LiPdGeO4 (space group Imma) was studied in r²SCAN, where its effective mass of electrons along the crystallographic c axis equals 0.83 mₑ, its m_e* along b equals 0.87 mₑ and its electron effective mass along [100] equals 1.2 mₑ.
Within r2SCAN+U+rVV10, K2MnAuBr6 (space group I4/m) is found to have an electron effective mass in the ab plane of 0.42 mₑ and an effective mass of electrons along the crystallographic c axis of 40 mₑ.
Pb2B2S5 (space group P41212) was studied in r²SCAN, where its electron effective mass in the ab plane equals 0.47 mₑ and its effective mass of electrons along the crystallographic c axis equals 3.8 mₑ.
Within r²SCAN, NaAg2LuF8 (space group I422) is found to have an effective mass of electrons along the crystallographic c axis of 29 mₑ.
Within r²SCAN, Y14Ge4O29F5 (space group P1) is found to have an electron effective mass along [100] of 2.1 mₑ.
Cs2K5O2Br3 (space group I4/mmm) was studied in r2SCAN+rVV10, where its electron effective mass in the ab plane equals 0.39 mₑ and its effective mass of electrons along the crystallographic c axis equals 0.43 mₑ.
Within r2SCAN+rVV10, C9H16N2O3 (space group P-1) is found to have an electron m* at 4° relative to the c axis of 2.5 mₑ, an electron effective mass at 8° from the normal to the bc plane of 4.6 mₑ and an electron effective mass perpendicular to the ac plane of 41 mₑ.
YbBi2O4Cl (space group P4/mmm) was studied in r²SCAN, where its electron effective mass in the ab plane equals 23 mₑ.
ScNbO4 (scandium niobate) (space group C2/c) was studied in r²SCAN, where its electron m* at 12° relative to the c axis equals 1.2 mₑ, its electron effective mass at 12° from the normal to the bc plane equals 1.6 mₑ and its m_e* along b equals 10 mₑ.
Within r2SCAN+rVV10, Sr2In3PaSe6 (space group C2/m) is found to have a m_e* along b of 18 mₑ and an electron mass 8° off the a-axis of 25 mₑ.